Simulation summary

Q: What does HSE06 give for C6H5N5 (Cc, No. 9)?
A: The computed band gap is 4.12 eV.

Task: estimate the r2SCAN result for CdO (Pm-3m) (remark: elastically unstable).
Answer: density 8.85 g/cm³
As measured, CdO (rock-salt, Fm-3m) has a density of 8.15 g/cm³.